Crystal	Space group	Method	Result
Ra2YV3O8	Cmmm	r²SCAN+U	unit-cell volume 376.6 Å³; number of atoms in the cell 28
Ba2Lu2S5	Ima2, orthorhombic	DFT-PBEsol	unit-cell volume (Z = 4) 1021 Å³; volume per atom 28.36 Å³
Ge3MoO6	Pmn21	r²SCAN+U	unit-cell volume 870.4 Å³; number of atoms in the cell 80
Li2Ni3Te2O12	R-3, rhombohedral	DFT-r2SCAN	unit-cell volume (hexagonal axes, 57 atoms) 571.1 Å³
TiTaWRu3	P3m1, trigonal	r²SCAN+SOC	unit-cell volume 90.12 Å³; number of atoms in the cell 6; volume per atom 15.02 Å³
InAl3As2Sb2	R3m	DFT-HSE06	unit-cell volume (hexagonal axes) 658.1 Å³; number of formula units Z 3
SiC3	P-4m2, tetragonal	rev-vdW-DF2	unit-cell volume (Z = 1) 32.23 Å³
CaYCu2Ga	Imm2, orthorhombic	HISS	unit-cell volume 203.0 Å³; number of atoms in the cell 10